MgSc4Zn5 [No. 123] was studied in DFT-r2SCAN, where its average Bader volume per Sc atom equals 12.3 Å³, its average Bader volume per Mg atom equals 6.6 Å³ and its average Bader volume per Zn atom equals 25.4 Å³.

Within DFT-r2SCAN, PdSc3Zn2 [No. 164] is found to have an average Bader volume per Sc atom of 11.8 Å³, an average Bader volume per Pd atom of 28.0 Å³ and an average Bader volume per Zn atom of 23.1 Å³.

Within r2SCAN+rVV10, BrCl2K [No. 14] is found to have an average Bader volume per K atom of 20.8 Å³, an average Bader volume per Br atom of 33.0 Å³ and an average Bader volume per Cl atom of 31.3 Å³.

Within DFT-r2SCAN, N4Na2PaTa [No. 10] is found to have an average Bader volume per Na atom of 8.5 Å³, an average Bader volume per Pa atom of 16.4 Å³, an average Bader volume per Ta atom of 10.6 Å³ and an average Bader volume per N atom of 16.3 Å³.